Task: estimate the r²SCAN result for Sn3(AsO4)F3 in R3.
Answer: DOS effective mass m_d* of the conduction band 4.6 m_e, conduction band effective density of states N_c at 300 K 2.4e+20 per cm³, splitting between the lowest and second-lowest conduction bands 0.30 eV, effective mass of a hole (m*_h) 4.2 m_e, density of states effective mass of holes 9.6 m_e and effective density of states in the valence band at 300 K 7.5e+20 per cm³

Q: What does r²SCAN give for celestine (strontium sulfate) in Pnma?
A: The DOS effective mass m_d* of the conduction band is 0.49 m_e, the conduction band effective density of states N_c at 300 K is 8.6e+18 per cm³, the splitting between the lowest and second-lowest conduction bands is 0.88 eV, the effective mass of a hole (m*_h) is 4.1 m_e, the density of states effective mass of holes is 7.5 m_e and the effective density of states in the valence band at 300 K is 5.2e+20 per cm³.

Task: estimate the r²SCAN result for PbYbF5 in C2/c.
Answer: DOS effective mass m_d* of the conduction band 32 m_e, conduction band effective density of states N_c at 300 K 4.6e+21 per cm³, energy of the next same-spin conduction band above the lowest conduction band 0.00 eV, separation between the spin-up and spin-down conduction band minima 3.88 eV, density of states effective mass of holes 23 m_e and effective density of states in the valence band at 300 K 2.8e+21 per cm³

Task: estimate the r2SCAN+rVV10 result for Rb4VTe4 in P42/nmc.
Answer: DOS effective mass m_d* of the conduction band 3.3 m_e, conduction band effective density of states N_c at 300 K 1.5e+20 per cm³, energy of the next same-spin conduction band above the lowest conduction band 0.00 eV, separation between the spin-up and spin-down conduction band minima 1.00 eV, effective mass of a hole (m*_h) 9.2 m_e and density of states effective mass of holes 8.5 m_e

Q: What does r2SCAN+rVV10 give for BaSrPb2Br8 in Pmmm?
A: The DOS effective mass m_d* of the conduction band is 0.43 m_e, the conduction band effective density of states N_c at 300 K is 7.2e+18 per cm³, the splitting between the lowest and second-lowest conduction bands is 1.42 eV, the effective mass of a hole (m*_h) is 1.1 m_e, the density of states effective mass of holes is 3.6 m_e and the effective density of states in the valence band at 300 K is 1.7e+20 per cm³.

Task: estimate the r2SCAN+rVV10 result for RaSr2As2 in P-3m1.
Answer: DOS effective mass m_d* of the conduction band 1.5 m_e, conduction band effective density of states N_c at 300 K 4.6e+19 per cm³, splitting between the lowest and second-lowest conduction bands 0.89 eV, effective mass of a hole (m*_h) 1.4 m_e, density of states effective mass of holes 4.3 m_e and effective density of states in the valence band at 300 K 2.3e+20 per cm³

Task: estimate the r²SCAN result for KNa2PO2S2 in C2.
Answer: DOS effective mass m_d* of the conduction band 0.42 m_e, conduction band effective density of states N_c at 300 K 6.7e+18 per cm³, splitting between the lowest and second-lowest conduction bands 1.36 eV, effective mass of a hole (m*_h) 2.9 m_e, density of states effective mass of holes 3.8 m_e and effective density of states in the valence band at 300 K 1.9e+20 per cm³

Task: estimate the r²SCAN result for LiLuSiO4 (lithium lutetium silicate) in Pnma.
Answer: DOS effective mass m_d* of the conduction band 0.52 m_e, conduction band effective density of states N_c at 300 K 9.4e+18 per cm³, splitting between the lowest and second-lowest conduction bands 0.92 eV, effective mass of a hole (m*_h) 2.9 m_e, density of states effective mass of holes 3.5 m_e and effective density of states in the valence band at 300 K 1.6e+20 per cm³

Task: estimate the r²SCAN result for Rb2Pb(CO3)2 in R-3m.
Answer: DOS effective mass m_d* of the conduction band 1.5 m_e, conduction band effective density of states N_c at 300 K 4.5e+19 per cm³, splitting between the lowest and second-lowest conduction bands 1.81 eV, effective mass of a hole (m*_h) 2.8 m_e, density of states effective mass of holes 3.7 m_e and effective density of states in the valence band at 300 K 1.8e+20 per cm³

Task: estimate the r2SCAN+rVV10 result for Rb2AgU2S6 in C2/m.
Answer: DOS effective mass m_d* of the conduction band 5.8 m_e, conduction band effective density of states N_c at 300 K 3.5e+20 per cm³, energy of the next same-spin conduction band above the lowest conduction band 0.00 eV, separation between the spin-up and spin-down conduction band minima 0.96 eV, effective mass of a hole (m*_h) 1.1 m_e and density of states effective mass of holes 1.5 m_e

Task: estimate the r²SCAN result for columbite-type zinc metavanadate.
Answer: DOS effective mass m_d* of the conduction band 5.9 m_e, conduction band effective density of states N_c at 300 K 3.6e+20 per cm³, splitting between the lowest and second-lowest conduction bands 0.00 eV, effective mass of a hole (m*_h) 4.0 m_e, density of states effective mass of holes 11 m_e and effective density of states in the valence band at 300 K 9e+20 per cm³

Q: What does r²SCAN give for K3EuSi2O7 in P63/mmc?
A: The DOS effective mass m_d* of the conduction band is 4.3 m_e, the conduction band effective density of states N_c at 300 K is 2.2e+20 per cm³, the energy of the next same-spin conduction band above the lowest conduction band is 0.00 eV, the separation between the spin-up and spin-down conduction band minima is 3.21 eV, the effective mass of a hole (m*_h) is 13 m_e and the density of states effective mass of holes is 10 m_e.

Task: estimate the r2SCAN+rVV10 result for Fr2NaGdBr6 in Fm-3m.
Answer: DOS effective mass m_d* of the conduction band 25 m_e, conduction band effective density of states N_c at 300 K 3.2e+21 per cm³, energy of the next same-spin conduction band above the lowest conduction band 0.05 eV, separation between the spin-up and spin-down conduction band minima 0.94 eV, effective mass of a hole (m*_h) 1.9 m_e and density of states effective mass of holes 7.1 m_e

Task: estimate the r²SCAN result for MgZn2CrN4 in Pmn21.
Answer: DOS effective mass m_d* of the conduction band 4.4 m_e, conduction band effective density of states N_c at 300 K 2.3e+20 per cm³, splitting between the lowest and second-lowest conduction bands 0.00 eV, effective mass of a hole (m*_h) 1.3 m_e, density of states effective mass of holes 1.3 m_e and effective density of states in the valence band at 300 K 3.6e+19 per cm³

Q: What does r2SCAN+rVV10 give for LiBaScCl6 in P-31c?
A: The DOS effective mass m_d* of the conduction band is 22 m_e, the conduction band effective density of states N_c at 300 K is 2.6e+21 per cm³, the splitting between the lowest and second-lowest conduction bands is 0.00 eV, the effective mass of a hole (m*_h) is 9.0 m_e, the density of states effective mass of holes is 18 m_e and the effective density of states in the valence band at 300 K is 2e+21 per cm³.

Task: estimate the r²SCAN result for Ce3CuS6 in Cmc21.
Answer: DOS effective mass m_d* of the conduction band 20 m_e, conduction band effective density of states N_c at 300 K 2.2e+21 per cm³, energy of the next same-spin conduction band above the lowest conduction band 0.08 eV, density of states effective mass of holes 26 m_e, effective density of states in the valence band at 300 K 3.4e+21 per cm³ and spacing between the uppermost valence band and the next one of like spin 0.34 eV